{"formula": "LaAuSi", "sg": "Immm", "xc": "r²SCAN", "states at the Fermi level per eV per atom of its element (La 5d)": 0.48, "states at the Fermi level per eV per atom of its element (La 4f)": 0.052, "states at the Fermi level per eV per atom of its element (Au 5d)": 0.042, "states at the Fermi level per eV per atom of its element (Si 3p)": 0.14}
{"formula": "ScRuAl2", "sg": "P21/m", "xc": "r²SCAN", "bulk modulus [GPa]": 119}